Computed values

## La2BiInO7 (Imma), electrons
r2SCAN + spin-orbit coupling results
thermoelectric power at room temperature and a carrier density of 1e+18 cm⁻³: -389 μV K⁻¹
thermoelectric power at room temperature and a carrier density of 1e+19 cm⁻³: -200 μV K⁻¹
thermoelectric power at room temperature and a carrier density of 1e+20 cm⁻³: -64 μV K⁻¹

## YSc5N6 (C2/m), holes
HSE06 + spin-orbit coupling results
thermoelectric power at room temperature and a carrier density of 1e+18 cm⁻³: 481 μV K⁻¹
thermoelectric power at room temperature and a carrier density of 1e+19 cm⁻³: 289 μV K⁻¹
thermoelectric power at room temperature and a carrier density of 1e+20 cm⁻³: 126 μV K⁻¹
thermoelectric power at room temperature and a carrier density of 1e+21 cm⁻³: 33 μV K⁻¹

## AuAsO4 (C2/c), holes
r2SCAN + spin-orbit coupling results
thermoelectric power at room temperature and a carrier density of 1e+18 cm⁻³: 713 μV K⁻¹
thermoelectric power at room temperature and a carrier density of 1e+19 cm⁻³: 515 μV K⁻¹
thermoelectric power at room temperature and a carrier density of 1e+20 cm⁻³: 323 μV K⁻¹
thermoelectric power at room temperature and a carrier density of 1e+21 cm⁻³: 162 μV K⁻¹

## monoclinic Ag2Ga2STe3 (C2, #5), holes
r2SCAN + spin-orbit coupling results
remark: The undoped crystal's own electrons and holes change the coefficient by 10 μV/K or more up to 10¹⁸ per cm³ at 900 K, and the second set's often at heavier doping and lower temperature too. Those values hang on the gap, and on giving electrons and holes the same relaxation time. r2SCAN usually makes a gap too narrow. HSE06 gives these bands a gap of 1.32 eV
thermoelectric power at room temperature and a carrier density of 1e+18 cm⁻³: 394 μV K⁻¹
thermoelectric power at room temperature and a carrier density of 1e+19 cm⁻³: 215 μV K⁻¹
thermoelectric power at room temperature and a carrier density of 1e+20 cm⁻³: 104 μV K⁻¹
thermoelectric power at room temperature and a carrier density of 1e+21 cm⁻³: 51 μV K⁻¹

## hexagonal In2P2Sr (P6_3/mmc, #194), electrons as charge carriers
r2SCAN + spin-orbit coupling results
remark: The undoped crystal's own electrons and holes change the coefficient by 10 μV/K or more up to 10¹⁸ per cm³ at 900 K, and the second set's often at heavier doping and lower temperature too. Those values hang on the gap, and on giving electrons and holes the same relaxation time. r2SCAN usually makes a gap too narrow. HSE06 gives these bands a gap of 1.03 eV
thermoelectric power at room temperature and a carrier density of 1e+18 cm⁻³: -228 μV K⁻¹
thermoelectric power at room temperature and a carrier density of 1e+19 cm⁻³: -118 μV K⁻¹
thermoelectric power at room temperature and a carrier density of 1e+20 cm⁻³: -148 μV K⁻¹
thermoelectric power at room temperature and a carrier density of 1e+21 cm⁻³: -52 μV K⁻¹

## rhombohedral Ca4GeSi (R-3m, #166), electrons as charge carriers
r2SCAN + spin-orbit coupling results
remark: The undoped crystal's own electrons and holes change the coefficient by 10 μV/K or more up to 10¹⁸ per cm³ at 600 K and up to 10¹⁹ at 900 K, and the second set's often at heavier doping and lower temperature too. Those values hang on the gap, and on giving electrons and holes the same relaxation time. r2SCAN usually makes a gap too narrow
thermoelectric power at room temperature and a carrier density of 1e+18 cm⁻³: -487 μV K⁻¹
thermoelectric power at room temperature and a carrier density of 1e+19 cm⁻³: -292 μV K⁻¹
thermoelectric power at room temperature and a carrier density of 1e+20 cm⁻³: -122 μV K⁻¹
thermoelectric power at room temperature and a carrier density of 1e+21 cm⁻³: -36 μV K⁻¹

## rhombohedral cesium cadmium nitrite (R3, #146), electrons as charge carriers
r2SCAN + spin-orbit coupling results
remark: The electrons are so heavy that they may hop rather than move in bands, which the calculation assumes
thermoelectric power at room temperature and a carrier density of 1e+18 cm⁻³: -855 μV K⁻¹
thermoelectric power at room temperature and a carrier density of 1e+19 cm⁻³: -656 μV K⁻¹
thermoelectric power at room temperature and a carrier density of 1e+20 cm⁻³: -458 μV K⁻¹
thermoelectric power at room temperature and a carrier density of 1e+21 cm⁻³: -259 μV K⁻¹

## monoclinic InSe2 (C2/m, #12), holes
HSE06 + spin-orbit coupling results
thermoelectric power at room temperature and a carrier density of 1e+18 cm⁻³: 525 μV K⁻¹
thermoelectric power at room temperature and a carrier density of 1e+19 cm⁻³: 328 μV K⁻¹
thermoelectric power at room temperature and a carrier density of 1e+20 cm⁻³: 145 μV K⁻¹
thermoelectric power at room temperature and a carrier density of 1e+21 cm⁻³: 30 μV K⁻¹

## rhombohedral ErKO2 (R-3m, #166), holes
r2SCAN + spin-orbit coupling results
thermoelectric power at room temperature and a carrier density of 1e+18 cm⁻³: 632 μV K⁻¹
thermoelectric power at room temperature and a carrier density of 1e+19 cm⁻³: 437 μV K⁻¹
thermoelectric power at room temperature and a carrier density of 1e+20 cm⁻³: 262 μV K⁻¹
thermoelectric power at room temperature and a carrier density of 1e+21 cm⁻³: 156 μV K⁻¹

## trigonal H6MgSr2 (P-3m1, #164), electrons as charge carriers
HSE06 + spin-orbit coupling results
thermoelectric power at room temperature and a carrier density of 1e+18 cm⁻³: -544 μV K⁻¹
thermoelectric power at room temperature and a carrier density of 1e+19 cm⁻³: -348 μV K⁻¹
thermoelectric power at room temperature and a carrier density of 1e+20 cm⁻³: -163 μV K⁻¹
thermoelectric power at room temperature and a carrier density of 1e+21 cm⁻³: -46 μV K⁻¹

## monoclinic CuMo2O8Sb (C2/c, #15), holes
r2SCAN + spin-orbit coupling results
remark: The undoped crystal's own electrons and holes change the coefficient by 10 μV/K or more up to 10¹⁹ per cm³ at 600 K and up to 10²⁰ at 900 K, and the second set's often at heavier doping and lower temperature too. Those values, of which some even have their sign reversed, hang on the gap, and on giving electrons and holes the same relaxation time. r2SCAN usually makes a gap too narrow. HSE06 gives these bands a gap of 1.51 eV; The holes are so heavy that they may hop rather than move in bands, which the calculation assumes
thermoelectric power at room temperature and a carrier density of 1e+18 cm⁻³: 755 μV K⁻¹
thermoelectric power at room temperature and a carrier density of 1e+19 cm⁻³: 557 μV K⁻¹
thermoelectric power at room temperature and a carrier density of 1e+20 cm⁻³: 359 μV K⁻¹
thermoelectric power at room temperature and a carrier density of 1e+21 cm⁻³: 164 μV K⁻¹

## orthorhombic lead tetroxide (Pbam, #55), holes
HSE06 + spin-orbit coupling results
thermoelectric power at room temperature and a carrier density of 1e+18 cm⁻³: 412 μV K⁻¹
thermoelectric power at room temperature and a carrier density of 1e+19 cm⁻³: 220 μV K⁻¹
thermoelectric power at room temperature and a carrier density of 1e+20 cm⁻³: 73 μV K⁻¹
thermoelectric power at room temperature and a carrier density of 1e+21 cm⁻³: 31 μV K⁻¹